Within r2SCAN+rVV10, monolayer CdBr2 stacked on monolayer WSi2N4 is found to have a binding energy E_b of 14.7 meV/Å², an interlayer distance d of 3.37 Å and an interface dipole energy of 0.0351 eV. monolayer phosphorene stacked on monolayer Bi2Te2S was studied in r2SCAN+rVV10, where its binding energy E_b equals 16.6 meV/Å², its interlayer distance d equals 3.52 Å and its interface dipole energy equals 0.0526 eV.